Computed values

At the DFT (r2SCAN) level, Y2Ru2Ge (C2/c) shows an interband imaginary permittivity ε″ at 0.5 eV of 43, an interband imaginary permittivity ε″ at 0.75 eV of 41, an interband imaginary permittivity ε″ at 1 eV of 37, an interband imaginary permittivity ε″ at 1.25 eV of 30, an interband imaginary permittivity ε″ at 1.5 eV of 28 and an interband imaginary permittivity ε″ at 2 eV of 24. According to r2SCAN+rVV10 with HSE06 band edges, the point defect v_{As} in SbAs3Te6 (P2_1/m) (2e position (0.58, 0.25, 0.63), grown under conditions most conducive to this defect) has a formation energy at the VBM for charge state +1 of 0.27 eV, a formation energy at the VBM for charge state -1 of 1.13 eV and a formation energy at the VBM for charge state -3 of 1.45 eV. According to r2SCAN+rVV10, La2In3SnTe6 (C2/m) has a resistivity–mean free path product along the worst axis of 84.6 ×10⁻¹⁶ Ω m². According to rVV10, C16H16N2S4 (P-1) (at 4 GPa) has a cell volume per atom of 8.9 Å³/atom. According to r2SCAN+rVV10, Ruddlesden-Popper Rb3Cd2Cl7 has an energy separation ΔE to the next valence band of 0.00 eV. According to DFT (r2SCAN), YbCr4Al8 (I4/mmm) (remark: metallic, and in good metals electrons carry most of the heat) has a ratio of bulk modulus to shear modulus of 1.11, a longitudinal speed of sound of 6.50 km s⁻¹, a transverse acoustic velocity of 4.15 km s⁻¹, a mean sound velocity vm of 4.56 km s⁻¹, a θ_Debye of 536 K and a lower limit of lattice thermal conductivity of 1.3 W/(m·K). According to DFT (r2SCAN), ordered Hf0.875Zr0.125O2 (P1) (calculated at 600 K) has a frequency ω at which the normalized cumulative κL reaches 50% of 64 cm^-1 and a frequency ω at which the normalized cumulative κL reaches 90% of 313 cm^-1. According to DFT (r2SCAN), PrEr3S6 (P2_1/m) has a static dielectric constant ε0 of 15.4. At the r2SCAN+rVV10 level, ZnAl2I8 (C2/m) shows an EFG Vzz (Zn) of 3.08 ×10²¹ V/m², a Zn quadrupolar asymmetry parameter ηQ of 0.11, a magnitude of e²qQ/h at the Zn site of 9.09 MHz, a frequency of the uppermost Zn NQR line of 2.72 MHz, an EFG Vzz (Al) of 1.05 ×10²¹ V/m² and an Al quadrupolar asymmetry parameter ηQ of 0.92. At the r2SCAN+SOC level, LaCuSb (P6_3/mmc) (remark: doubtful: it includes the strain energy of another functional's geometry) shows an E_form of -0.93 eV/atom. According to DFT (r2SCAN), NaAlSe2 (C2/c) (ε_biax = -1.6% in the (001) plane) (remark: without LO-TO splitting) has an ω_max(Γ) of 422 cm^-1. According to DFT-PBEsol, CaNiRuGe2 (I-4m2) (remark: without LO-TO splitting) has an ω_max(Γ) of 294 cm^-1. According to hybrid DFT (HSE06), the point defect Te_{Bi} in Bi3(TeO6)(BO3) (P6_3) has a charge-state transition level (+/3−) referenced to the VBM of 2.84 eV and a charge-state transition level (+/3−) under the CBM of 1.19 eV. At the DFT (r2SCAN) level, Sc2MgIr2 (Immm) shows an interband imaginary permittivity ε″ at 3 eV of 16 and an interband imaginary permittivity ε″ at 5 eV of 8.3. According to hybrid DFT (HSE06), NaTl3Pa2S6 (C2/m) has a calculated lowest direct bandgap of 1.65 eV. At the r2SCAN+D3(BJ) level, ordered InSe0.75S0.25 (R3m) (uniaxial strain ε = -0.5% along [11-20]) shows an average strain perpendicular to the loading direction of 0.139 %. According to r2SCAN+rVV10, ScCr2As2 (I4/mmm) has a calculated density of 5.84 g/cm3, an energy relative to the most stable decomposition products of 308 meV atom⁻¹, a cohesive energy of the solid of 4.07 eV/atom and a total DOS at the Fermi energy of 0.53 per eV per atom. At the DFT (r2SCAN) level, monoclinic BaMo2TeO9 shows an EFG Vzz (Ba) of 8.52 ×10²¹ V/m², a Ba quadrupolar asymmetry parameter ηQ of 0.36, a magnitude of e²qQ/h at the Ba site of 48.6 MHz, a frequency of the uppermost Ba NQR line of 24.8 MHz, an EFG Vzz (Te) of -48.3 ×10²¹ V/m² and a Te quadrupolar asymmetry parameter ηQ of 0.33. At the DFT (r2SCAN) level, SrMgPt2In (I-4m2) shows an interband imaginary permittivity ε″ at 3 eV of 9.8 and an interband imaginary permittivity ε″ at 5 eV of 3.9. According to DFT (r2SCAN), Sr2Pd4ZnSb3 (P-4m2) has a magnitude of e²qQ/h at the Zn site of 10.3 MHz and a frequency of the uppermost Zn NQR line of 3.08 MHz. According to r2SCAN+rVV10, Fm-3m RbI(100) on I41/a SrMoO4(001) has a work of separation of 0.463 J/m², a minimum interfacial distance of 2.95 Å and a dipole potential step across the interface of -0.340 eV. According to DFT (r2SCAN), barite-type KClO4 has a hole effective mass along the b axis of 8.0 m_e, an effective hole mass along the crystallographic c axis of 10 m_e and a mh* (∥ a) of 31 m_e. According to DFT (r2SCAN), BiMoO4F (11-1) (C2/m) (top layer O, then Mo, O and 2 O, from the bulk band edges) has a surface ionization potential of 8.58 eV. According to DFT (r2SCAN), ScTiCu4Al2 (I4_1/amd) has an EFG Vzz (Al) of 0.08 ×10²¹ V/m², an Al quadrupolar asymmetry parameter ηQ of 0.84, a magnitude of e²qQ/h at the Al site of 0.271 MHz and a frequency of the uppermost Al NQR line of 0.074 MHz. At the DFT (r2SCAN) level, Ti6Sb2S (P-62m) shows a real dielectric function ε1(633 nm) of -6.7 and an ε2 at 633 nm of 21. According to PET-OMat-S (machine-learned potential), Na2HgSnCl6 (R3) has a single-crystal elastic constant C44 of 6.65 GPa, a polycrystalline Poisson's ratio ν (Hill average) of 0.389, a polycrystalline longitudinal sound velocity of 3.046 km s⁻¹, a speed of sound (shear waves, polycrystal) of 1.299 km s⁻¹ and a θD from elastic constants of 144.5 K. At the DFT (r2SCAN) level, Ag5PaS5 (C2/m) shows a ΔE_hull of 20 meV atom⁻¹, a cohesive energy of the solid of 3.86 eV/atom, a calculated density of 6.87 g/cm3 and a formation energy E_f calculated with spin–orbit coupling (SOC) of -0.636 eV/atom. According to HSE06+BSE, Sn2SeSO10 (C2) (at 1.5 GPa) has a binding energy of the first direct exciton of 0.922 eV and a n at 589 nm including e–h interaction of 1.820. At the DFT (r2SCAN) level, FePt12Zn3 (P4/mmm) shows a net magnetization of 0.00 μ_B/atom. At the DFT (r2SCAN) level, Ni3PtGa2 (Cmmm) shows an elastic constant C44 of 60.7 GPa, an elastic constant C55 of 116 GPa and an elastic constant C66 of 79.2 GPa. According to r2SCAN+SOC, Sr4S3 (10-11) (R-3m) (slab thickness = 7.3 Å) (remark: doubtful) has an average DOS within approximately ±0.2 eV of the Fermi level of 0.468 states/eV per atom. At the r2SCAN+rVV10 with HSE06 band edges level, the point defect S_{i} in δ-GeS2 (I4_1/acd) (under the most favorable growth conditions for the defect) (remark: further charges may be stable) shows a formation energy at the VBM for charge state +2 of 0.07 eV, a formation energy at the VBM for charge state +1 of 0.64 eV, a formation energy at the VBM for charge state 0 of 1.22 eV, a formation energy at the VBM for charge state -1 of 4.40 eV and a formation energy at the VBM for charge state -2 of 7.54 eV.